Within PBEsol+DMFT, a Si atom occupying a Sb lattice site in lanthanum nickel antimonide (LaNiSb) in P6_3/mmc, #194 (1-in-8 replacement) is found to have a highest long-lived on-site d-electron moment in the paramagnetic (PM) phase of 0.073 μ_B and a largest instantaneous d-electron local moment of 0.985 μ_B.
Within r2SCAN+U, SrAg2CuF6 in P21/c is found to have a Cu magnetic moment of 0.81 μ_B.
Mn2Ge3O8 in C2/m, #12 was studied in HSE06, where its computed band-gap energy equals 3.32 eV.
intermetallic CaPd2Ga3 in P6/mmm, #191 was studied in r2SCAN, where its plasma frequency equals 4.27 eV, its Fermi velocity v_F (rms) equals 5.97 ×10⁵ m/s, its product of electrical resistivity ρ and carrier mean free path λ equals 17.9 ×10⁻¹⁶ Ω m², its minimum plasma frequency equals 3.66 eV, its largest principal plasma frequency equals 5.29 eV and its product of bulk resistivity and mean free path (ρ_0λ) along the optimal axis equals 13.0 ×10⁻¹⁶ Ω m².
Within HSE06, CsSbTe2 in R3m, #160 (+2.4% shear deformation between [0001] and [11-20]) (remark: doubtful) is found to have a harmonic mean of the directional hole effective masses of 1.294 mₑ.
Within r2SCAN, Se52Te21As18P9 glass (remark: a learned potential made the glass) is found to have an ε_s of 14.362.
Within r2SCAN+rVV10, chromium hafnium telluride (CrHf3Te8) in R-3m, #166 is found to have a Fermi-level DOS projected onto Cr 3d orbitals (per eV per Cr atom) of 0.11, a Fermi-level DOS projected onto Hf 5d orbitals (per eV per Hf atom) of 0.13, a Fermi-level DOS projected onto Te 5s orbitals (per eV per Te atom) of 0.003 and a Fermi-level DOS projected onto Te 5p orbitals (per eV per Te atom) of 0.28.
Within HSE06, Si substituting for Al (14-fold site) in NpFe4Al8 in I4/mmm (12.5% Si) is found to have an average DOS within approximately ±0.4 eV of the Fermi level of 0.326 states/eV per atom, a spin polarization near E_F of -18.14 %, a total spin moment per cell of 12.8 μ_B and a largest atomic spin magnetic moment of 3.459 μ_B.
sodium titanium chloride (NaTi2Cl6) in P-31m, #162 was studied in r2SCAN, where its V/N equals 23.6 Å3/atom.
Within HSE06, tantala in C2/m, #12 (uniaxially strained by +2.4% along [001], zero transverse strain) is found to have a computed band-gap energy of 4.72 eV. In experiments on unstrained Ta2O5 (phase not stated), the band gap is 4.2 eV (300 K).
Within r2SCAN, intermetallic Ti3Rh2Pd3 in P-62m, #189 is found to have a L* (CIELAB colour) of 76, a CIELAB red-green coordinate a* of 2, a b* of -2 and a CIELAB chroma C* of 3.
In2O3-Ga2O3-MgO-ZnO glass (molar ratio 41.2:26.9:20.2:11.8) was studied in r2SCAN+rVV10 (remark: a learned potential made the glass), where its Cahill minimum lattice thermal conductivity at room temperature equals 0.96 W m⁻¹ K⁻¹, its Cahill–Pohl κ_min(T → ∞) equals 1.1 W m⁻¹ K⁻¹, its longitudinal sound speed c_L equals 5.10 km/s and its transverse elastic wave velocity equals 2.65 km/s.
zinc manganese iron oxide (Zn3MnFe8O16) in P-4m2, #115 was studied in r2SCAN+U and HSE06, where its wavenumber of the most intense infrared band equals 315 cm^-1, its integrated IR intensity (strongest peak) equals 8418 km/mol, its sum of infrared (IR) band intensities equals 22110 km/mol and its highest longitudinal-optic (LO) polar mode frequency equals 635 cm^-1.
Within r2SCAN, zirconium zinc selenide (Zr3Zn4Se) in I4/mcm, #140 is found to have a plasma frequency of 3.19 eV, a Fermi velocity v_F (rms) of 3.23 ×10⁵ m/s, a product of electrical resistivity ρ and carrier mean free path λ of 17.6 ×10⁻¹⁶ Ω m², a minimum plasma frequency of 2.88 eV, a largest principal plasma frequency of 3.73 eV and a product of bulk resistivity and mean free path (ρ_0λ) along the optimal axis of 13.3 ×10⁻¹⁶ Ω m².
CuGa3As2Te2 in P-4m2 was studied in PET-MAD-S 1.6 (machine-learned potential), where its VRH shear modulus G equals 31.81 GPa, its VRH-averaged elastic modulus E equals 80.29 GPa, its C11 equals 103.8 GPa, its C12 equals 22.13 GPa, its C13 equals 42.08 GPa and its C33 equals 85.85 GPa.
Within r2SCAN, barium chromium thorium nitride (BaCrThN4) in P2_1/m, #11 is found to have a modulus of rigidity (G) of 24.8 GPa, a Young's modulus of 67.0 GPa, a Poisson's ratio (μ) of 0.35, a volumetric mass density of 6.65 g/cm^3, a bulk modulus of 71.8 GPa and a universal anisotropy of 3.5.
O vacancy in CaBi2HfO6 in R3 (site 9b at 0.03 0.75 0.61) was studied in r2SCAN with HSE06 band edges (remark: further charges may be stable), where its E(+2/0) - E_VBM equals 2.61 eV and its E_CBM - E(+2/0) equals 1.68 eV.
Within revPBE+D3, sodium sulphite in P-3, #147 is found to have a formation energy from the elements of -1.72 eV per atom. In the lab, it shows a formation enthalpy of -263.1 kcal/mol (298 K).
The (112) surface of Zr2Ir2SnTe in P-4m2 was studied in r2SCAN (remark: on (112), C next to Zr, H to Ir and Zr), where its activation barrier E_a for dissociative adsorption of CH4(g) calculated with the r2SCAN functional equals 0.30 eV, its DFT-r2SCAN reaction barrier for CH4 dissociation from the adsorbed molecular precursor equals 0.62 eV and its TS energy for CH4 bond scission calculated with the r2SCAN meta-GGA equals 0.30 eV.
Within r2SCAN, intermetallic CaNiGa2 in Cmcm, #63 is found to have an electric field gradient V_zz at Ca of 2.38 ×10²¹ V/m², a quadrupole asymmetry parameter for calcium of 0.99, a Ca quadrupolar coupling magnitude of 2.35 MHz, a highest Ca NQR frequency of 0.450 MHz, an electric field gradient V_zz at Ni of -2.19 ×10²¹ V/m² and a quadrupole asymmetry parameter for nickel of 0.70.
Within HSE06, a randomly mixed alloy of B0.967Ga0.033P in P6_3mc, #186 is found to have an energy of the lowest conduction band at M above the valence-band top of 1.87 eV.
Within r2SCAN, a (10-13) slab of Sr3SbBO3 in P6_3/mmc, #194 (remark: may be polar) is found to have a surface formation energy of 0.89 J m⁻².
Within r2SCAN, intermetallic Mg4In5Sn2 in P2/m, #10 is found to have a L* (CIELAB colour) of 93, a CIELAB red-green coordinate a* of 0.00, a b* of 5 and a CIELAB chroma C* of 5.
Within r2SCAN, CuSnAsSb in R3m is found to have an average DOS within approximately ±0.2 eV of the Fermi level of 0.451 states/eV per atom and a Fermi-surface average of v_F of 5.410 10⁵ m/s.
Within r2SCAN, tantalum chromium silicide (TaCr2Si6) in C222, #21 is found to have a Cr quadrupolar coupling magnitude of 7.69 MHz and a highest Cr NQR frequency of 4.10 MHz.
Within r2SCAN+rVV10, cubic inverse perovskite Sr3GeO is found to have a n(Ge 4s) per atom summed over filled states of 1.7, a mean energy of the filled germanium 4s states measured from the valence band edge of -7.57 eV, a n(Ge 4p) per atom summed over filled states of 4.4, a mean energy of the filled germanium 4p states measured from the valence band edge of -1.41 eV, a n(O 2p) per atom summed over filled states of 5.4 and a mean energy of the filled oxygen 2p states measured from the valence band edge of -4.72 eV.
Within r2SCAN, intermetallic Ca2Ag in Pnma, #62 is found to have a mean Bader basin volume V_Bader of Ca of 27.6 Å3 and a mean Bader basin volume V_Bader of Ag of 44.2 Å3.
lanthanum bismuth aluminum oxide (LaBiAl2O6) in R3, #146 ((0001) biaxial strain, ε = +1%) was studied in r2SCAN, where its E_strained − E_unstrained equals 3.005 meV/atom and its average in-plane stress (tensile positive) equals 4.300 GPa.
La5Ir3 in P4/ncc was studied in r2SCAN, where its modulus of rigidity (G) equals 13.7 GPa, its Young's modulus equals 38.4 GPa, its Poisson's ratio (μ) equals 0.40, its volumetric mass density equals 9.72 g/cm^3 and its bulk modulus equals 61.9 GPa.
barium calcium antimonide (BaCa2Sb2) in P-3m1, #164 was studied in PBEsol on HSE06 bands + spin-orbit coupling, where its one-third of the trace of the electron mobility tensor at room temperature equals 46.75 cm²/Vs, its basal-plane electron mobility at room temperature equals 53.85 cm²/Vs, its μ_n (∥ c, T = 300 K) equals 32.54 cm²/Vs, its p-type carrier mobility at room temperature (orientational average) equals 24.27 cm²/Vs, its μ_h,ab (300 K) equals 15.16 cm²/Vs and its out-of-plane (c-axis) hole mobility at room temperature equals 42.48 cm²/Vs.
Ca4LiP3N6 in Im-3m, #229 (using the LiCa4B3N6 cell parameters) was studied in SCAN+rVV10, where its average DOS within approximately ±0.4 eV of the Fermi level equals 0.366 states/eV per atom.
zirconium iron silicide (ZrFe2Si2) in Pbcm, #57 was studied in r2SCAN, where its highest magnetic moment on any atom equals 2.22 μ_B, its J_s equals 0.00 T, its abs(P(E_F)) equals 0.00 % and its magnetic energy difference ΔE = E_other − E_FM (lowest-energy other order) equals -76 meV per magnetic atom.